| Compound | Space group | System | Functional | Remark | Result |
|---|---|---|---|---|---|
| BaP2O6 | P212121 | electrons | r²SCAN + spin-orbit coupling | - | peak relaxation-time-normalized power factor at 300 K 2.9 ×10¹⁰ W/(m K² s); peak relaxation-time-normalized power factor at 600 K 8.2 ×10¹⁰ W/(m K² s); peak relaxation-time-normalized power factor at 900 K 14 ×10¹⁰ W/(m K² s) |
| BaGe7P12 | R-3 | holes | HSE06 + spin-orbit coupling | - | peak relaxation-time-normalized power factor at 300 K 12 ×10¹⁰ W/(m K² s); peak relaxation-time-normalized power factor at 600 K 30 ×10¹⁰ W/(m K² s); peak relaxation-time-normalized power factor at 900 K 41 ×10¹⁰ W/(m K² s) |
| orthorhombic BaSrGe | Pnma | electron carriers | HSE06 + spin-orbit coupling | - | peak relaxation-time-normalized power factor at 300 K 2.3 ×10¹⁰ W/(m K² s) |
| orthorhombic Ca$_2$HfO$_4$ | Pbam | electron carriers | r²SCAN + spin-orbit coupling | - | peak relaxation-time-normalized power factor at 300 K 3.8 ×10¹⁰ W/(m K² s); peak relaxation-time-normalized power factor at 600 K 11 ×10¹⁰ W/(m K² s); peak relaxation-time-normalized power factor at 900 K 20 ×10¹⁰ W/(m K² s) |
| triclinic Cs$_2$LiNbS$_4$ | P-1 | electron carriers | HSE06 + spin-orbit coupling | - | peak relaxation-time-normalized power factor at 300 K 7.0 ×10¹⁰ W/(m K² s); peak relaxation-time-normalized power factor at 600 K 12 ×10¹⁰ W/(m K² s); peak relaxation-time-normalized power factor at 900 K 13 ×10¹⁰ W/(m K² s) |
| monoclinic RbCuPdSe$_5$ | P2$_1$/m | holes | r²SCAN + spin-orbit coupling | The undoped crystal's own electrons and holes change the coefficient by 10 μV/K or more up to 10¹⁸ per cm³ at 900 K, and the second set's often at heavier doping and lower temperature too. Those values hang on the gap, and on giving electrons and holes the same relaxation time. r2SCAN usually makes a gap too narrow. HSE06 gives these bands a gap of 1.75 eV | peak relaxation-time-normalized power factor at 300 K 15 ×10¹⁰ W/(m K² s); peak relaxation-time-normalized power factor at 600 K 21 ×10¹⁰ W/(m K² s); peak relaxation-time-normalized power factor at 900 K 23 ×10¹⁰ W/(m K² s) |
| rhombohedral BiAlF$_6$ | R-3 | electron carriers | r²SCAN + spin-orbit coupling | The electrons are so heavy that they may hop rather than move in bands, which the calculation assumes | peak relaxation-time-normalized power factor at 300 K 14 ×10¹⁰ W/(m K² s); peak relaxation-time-normalized power factor at 600 K 11 ×10¹⁰ W/(m K² s); peak relaxation-time-normalized power factor at 900 K 7.9 ×10¹⁰ W/(m K² s) |
| CdGeO$_3$ ilmenite | - | electron carriers | HSE06 + spin-orbit coupling | - | peak relaxation-time-normalized power factor at 300 K 2.0 ×10¹⁰ W/(m K² s); peak relaxation-time-normalized power factor at 600 K 5.6 ×10¹⁰ W/(m K² s); peak relaxation-time-normalized power factor at 900 K 10 ×10¹⁰ W/(m K² s) |
| Li6Nb2O7 | P-1 | electrons | r²SCAN + spin-orbit coupling | The undoped crystal's own electrons and holes change the coefficient by 10 μV/K or more up to 10¹⁹ per cm³ at 600 K and up to 10²⁰ at 900 K, and the second set's often at heavier doping and lower temperature too. Those values, of which some even have their sign reversed, hang on the gap, and on giving electrons and holes the same relaxation time. r2SCAN usually makes a gap too narrow. HSE06 gives these bands a gap of 1.28 eV | peak relaxation-time-normalized power factor at 300 K 4.2 ×10¹⁰ W/(m K² s); peak relaxation-time-normalized power factor at 600 K 12 ×10¹⁰ W/(m K² s); peak relaxation-time-normalized power factor at 900 K 20 ×10¹⁰ W/(m K² s) |
| cubic WO$_3$ | Pm-3m | holes | r²SCAN + spin-orbit coupling | The undoped crystal's own electrons and holes change the coefficient by 10 μV/K or more up to 10¹⁸ per cm³ at 600 K and up to 10²⁰ at 900 K, and the second set's often at heavier doping and lower temperature too. Those values, of which some even have their sign reversed, hang on the gap, and on giving electrons and holes the same relaxation time. r2SCAN usually makes a gap too narrow. HSE06 gives these bands a gap of 1.51 eV | peak relaxation-time-normalized power factor at 300 K 43 ×10¹⁰ W/(m K² s); peak relaxation-time-normalized power factor at 600 K 77 ×10¹⁰ W/(m K² s); peak relaxation-time-normalized power factor at 900 K 99 ×10¹⁰ W/(m K² s) |
| triclinic In$_2$SiS$_3$ | P-1 | electron carriers | HSE06 + spin-orbit coupling | - | peak relaxation-time-normalized power factor at 300 K 12 ×10¹⁰ W/(m K² s); peak relaxation-time-normalized power factor at 600 K 31 ×10¹⁰ W/(m K² s); peak relaxation-time-normalized power factor at 900 K 42 ×10¹⁰ W/(m K² s) |
| phenacite-type Li$_2$MoO$_4$ | - | holes | r²SCAN + spin-orbit coupling | The holes are so heavy that they may hop rather than move in bands, which the calculation assumes | peak relaxation-time-normalized power factor at 300 K 5.3 ×10¹⁰ W/(m K² s); peak relaxation-time-normalized power factor at 600 K 4.6 ×10¹⁰ W/(m K² s); peak relaxation-time-normalized power factor at 900 K 4.1 ×10¹⁰ W/(m K² s) |
| rhombohedral Ba$_3$ZnO$_4$ | R-3c | electron carriers | HSE06 + spin-orbit coupling | - | peak relaxation-time-normalized power factor at 300 K 8.5 ×10¹⁰ W/(m K² s); peak relaxation-time-normalized power factor at 600 K 20 ×10¹⁰ W/(m K² s); peak relaxation-time-normalized power factor at 900 K 32 ×10¹⁰ W/(m K² s) |
| Aurivillius-phase CaBi$_2$Ta$_2$O$_9$ | Cmc2$_1$ | electron carriers | r²SCAN + spin-orbit coupling | - | max. power factor/τ (Seebeck magnitude ≥ 100 μV/K, T = 300 K) 4.8 ×10¹⁰ W/(m K² s) |
| tetragonal NaZnP | P4/nmm | holes | r²SCAN + spin-orbit coupling | The undoped crystal's own electrons and holes change the coefficient by 10 μV/K or more up to 10¹⁸ per cm³ at 900 K, and the second set's often at heavier doping and lower temperature too. Those values hang on the gap, and on giving electrons and holes the same relaxation time. r2SCAN usually makes a gap too narrow. HSE06 gives these bands a gap of 1.75 eV | peak relaxation-time-normalized power factor at 300 K 26 ×10¹⁰ W/(m K² s); peak relaxation-time-normalized power factor at 600 K 66 ×10¹⁰ W/(m K² s); peak relaxation-time-normalized power factor at 900 K 96 ×10¹⁰ W/(m K² s) |
| monoclinic LiGa(NH$_2$)$_4$ | P2$_1$ | electron carriers | HSE06 + spin-orbit coupling | - | peak relaxation-time-normalized power factor at 300 K 2.9 ×10¹⁰ W/(m K² s); peak relaxation-time-normalized power factor at 600 K 7.9 ×10¹⁰ W/(m K² s); peak relaxation-time-normalized power factor at 900 K 14 ×10¹⁰ W/(m K² s) |
| CuNiSbS3 | P212121 | holes | r²SCAN + spin-orbit coupling | The undoped crystal's own electrons and holes change the coefficient by 10 μV/K or more up to 10¹⁹ per cm³ at 600 K and up to 10²⁰ at 900 K, and the second set's often at heavier doping and lower temperature too. Those values hang on the gap, and on giving electrons and holes the same relaxation time. r2SCAN usually makes a gap too narrow | peak relaxation-time-normalized power factor at 300 K 14 ×10¹⁰ W/(m K² s); peak relaxation-time-normalized power factor at 600 K 29 ×10¹⁰ W/(m K² s); peak relaxation-time-normalized power factor at 900 K 34 ×10¹⁰ W/(m K² s) |
| monoclinic ZnSnO$_2$ | C2/m | electron carriers | HSE06 + spin-orbit coupling | - | peak relaxation-time-normalized power factor at 300 K 5.8 ×10¹⁰ W/(m K² s); peak relaxation-time-normalized power factor at 600 K 13 ×10¹⁰ W/(m K² s); peak relaxation-time-normalized power factor at 900 K 21 ×10¹⁰ W/(m K² s) |
| monoclinic C$_2$H$_3$KS$_3$ | P2$_1$/c | electron carriers | r²SCAN + spin-orbit coupling | - | peak relaxation-time-normalized power factor at 300 K 11 ×10¹⁰ W/(m K² s); peak relaxation-time-normalized power factor at 600 K 13 ×10¹⁰ W/(m K² s); peak relaxation-time-normalized power factor at 900 K 14 ×10¹⁰ W/(m K² s) |
| Si2BAs | I-42d | holes | HSE06 + spin-orbit coupling | - | max. power factor/τ (Seebeck magnitude ≥ 100 μV/K, T = 300 K) 10 ×10¹⁰ W/(m K² s); max. power factor/τ (Seebeck magnitude ≥ 100 μV/K, T = 600 K) 40 ×10¹⁰ W/(m K² s) |
| Na2TiOS2 | P21/c | holes | r²SCAN + spin-orbit coupling | - | peak relaxation-time-normalized power factor at 300 K 8.6 ×10¹⁰ W/(m K² s); peak relaxation-time-normalized power factor at 600 K 12 ×10¹⁰ W/(m K² s); peak relaxation-time-normalized power factor at 900 K 13 ×10¹⁰ W/(m K² s) |
| rhombohedral CsCa(NO$_2$)$_3$ | R3 | holes | HSE06 + spin-orbit coupling | The holes are so heavy that they may hop rather than move in bands, which the calculation assumes | peak relaxation-time-normalized power factor at 300 K 13 ×10¹⁰ W/(m K² s); peak relaxation-time-normalized power factor at 600 K 14 ×10¹⁰ W/(m K² s); peak relaxation-time-normalized power factor at 900 K 14 ×10¹⁰ W/(m K² s) |
| tetragonal ZnAl$_2$Se$_4$ | I-4 | holes | HSE06 + spin-orbit coupling | - | max. power factor/τ (Seebeck magnitude ≥ 100 μV/K, T = 300 K) 14 ×10¹⁰ W/(m K² s) |
| In2Te5(I) | Cc | electrons | r²SCAN + spin-orbit coupling | The undoped crystal's own electrons and holes change the coefficient by 10 μV/K or more up to 10¹⁸ per cm³ at 900 K, and the second set's often at heavier doping and lower temperature too. Those values hang on the gap, and on giving electrons and holes the same relaxation time. r2SCAN usually makes a gap too narrow. HSE06 gives these bands a gap of 1.22 eV | peak relaxation-time-normalized power factor at 300 K 5.2 ×10¹⁰ W/(m K² s); peak relaxation-time-normalized power factor at 600 K 13 ×10¹⁰ W/(m K² s); peak relaxation-time-normalized power factor at 900 K 20 ×10¹⁰ W/(m K² s) |
| SrCaAs2 | P-62m | holes | HSE06 + spin-orbit coupling | - | max. power factor/τ (Seebeck magnitude ≥ 100 μV/K, T = 300 K) 2.9 ×10¹⁰ W/(m K² s); max. power factor/τ (Seebeck magnitude ≥ 100 μV/K, T = 600 K) 12 ×10¹⁰ W/(m K² s) |
| monoclinic Ta$_2$PdSe$_2$S$_4$ | C2/m | electron carriers | HSE06 + spin-orbit coupling | - | peak relaxation-time-normalized power factor at 300 K 5.2 ×10¹⁰ W/(m K² s); peak relaxation-time-normalized power factor at 600 K 9.6 ×10¹⁰ W/(m K² s); peak relaxation-time-normalized power factor at 900 K 13 ×10¹⁰ W/(m K² s) |
| tetragonal ordered GaSb$_{0.5}$P$_{0.5}$ | I-42d | holes | r²SCAN + spin-orbit coupling | The undoped crystal's own electrons and holes change the coefficient by 10 μV/K or more up to 10¹⁸ per cm³ at 900 K, and the second set's often at heavier doping and lower temperature too. Those values hang on the gap, and on giving electrons and holes the same relaxation time. r2SCAN usually makes a gap too narrow. HSE06 gives these bands a gap of 1.53 eV | peak relaxation-time-normalized power factor at 300 K 7.1 ×10¹⁰ W/(m K² s); peak relaxation-time-normalized power factor at 600 K 27 ×10¹⁰ W/(m K² s); peak relaxation-time-normalized power factor at 900 K 54 ×10¹⁰ W/(m K² s) |
| cubic Rb$_3$ScF$_6$ | Fm-3m | electron carriers | HSE06 + spin-orbit coupling | - | max. power factor/τ (Seebeck magnitude ≥ 100 μV/K, T = 900 K) 15 ×10¹⁰ W/(m K² s) |
| HfS2 | Fd-3m | holes | r²SCAN + spin-orbit coupling | The undoped crystal's own electrons and holes change the coefficient by 10 μV/K or more up to 10¹⁸ per cm³ at 900 K, and the second set's often at heavier doping and lower temperature too. Those values hang on the gap, and on giving electrons and holes the same relaxation time. r2SCAN usually makes a gap too narrow. HSE06 gives these bands a gap of 1.37 eV | peak relaxation-time-normalized power factor at 300 K 10 ×10¹⁰ W/(m K² s); peak relaxation-time-normalized power factor at 600 K 32 ×10¹⁰ W/(m K² s); peak relaxation-time-normalized power factor at 900 K 54 ×10¹⁰ W/(m K² s) |
| kesterite Ag$_2$ZnSnTe$_4$ | - | electron carriers | HSE06 + spin-orbit coupling | - | max. power factor/τ (Seebeck magnitude ≥ 100 μV/K, T = 300 K) 4.0 ×10¹⁰ W/(m K² s) |
| orthorhombic YNbPd$_2$Sn$_2$ | Pmn2$_1$ | holes | HSE06 + spin-orbit coupling | - | max. power factor/τ (Seebeck magnitude ≥ 100 μV/K, T = 300 K) 8.8 ×10¹⁰ W/(m K² s) |
| wurtzite BeSe | P63mc | electrons | HSE06 + spin-orbit coupling | - | peak relaxation-time-normalized power factor at 300 K 46 ×10¹⁰ W/(m K² s); peak relaxation-time-normalized power factor at 600 K 130 ×10¹⁰ W/(m K² s); peak relaxation-time-normalized power factor at 900 K 200 ×10¹⁰ W/(m K² s) |